Simulation summary

Within LDA, a two-dimensional structure of trigonal CdS3Si (space group P3m1) (1 layer) (remark: doubtful: it includes the strain energy of another functional's geometry) is found to have a cleavage energy of 0.25 J/m².
A sheet of HfSeTe (space group P3m1) (3 layers) was studied in GGA-PBE (remark: doubtful: it includes the strain energy of another functional's geometry), where its cleavage energy equals -0.06 J/m².
Within MACE-MPA-0+D3(BJ) (machine-learned potential), a two-dimensional structure of monoclinic silicon(IV) sulfide (SiS2) (space group P2_1/c) (2 layers) is found to have a cleavage energy of 0.28 J/m².
Within SevenNet-0+D3(BJ) (machine-learned potential), a two-dimensional structure of monoclinic Hf3ZrSe8 (hafnium zirconium selenide) (space group C2/m) (1 layer) is found to have a cleavage energy of 0.46 J/m².
Within r2SCAN+D3(BJ), a two-dimensional structure of hexagonal indium(II) telluride (InTe) (space group P-6m2) (3 layers) is found to have a cleavage energy of 0.24 J/m².
A sheet of SnSSe (space group P63mc) (2 layers) was studied in LDA, where its cleavage energy equals 0.20 J/m².
Within PBE+D3(BJ), a two-dimensional structure of rhombohedral scandium sesquitelluride (Sc2Te3) (space group R-3m) (2 layers) is found to have a cleavage energy of 0.45 J/m².
A two-dimensional structure of ε-indium(II) selenide (1 layer) was studied in PBE+D3(BJ), where its cleavage energy equals 0.31 J/m².
A two-dimensional structure of trigonal BrCdI (space group P3m1) (2 layers) was studied in PBE+D3(BJ), where its cleavage energy equals 0.23 J/m².
Within rVV10, a two-dimensional structure of rhombohedral SbScSeTe2 (space group R3m) (1 layer) is found to have a cleavage energy of 0.42 J/m².
Within r2SCAN+D3(BJ), a two-dimensional structure of monoclinic MoS2Te2W (space group Cm) (2 layers) is found to have a cleavage energy of 0.63 J/m².
Within LDA, a two-dimensional structure of rhombohedral GeSb2SeTe3 (space group R3m) (1 layer) is found to have a cleavage energy of 0.37 J/m².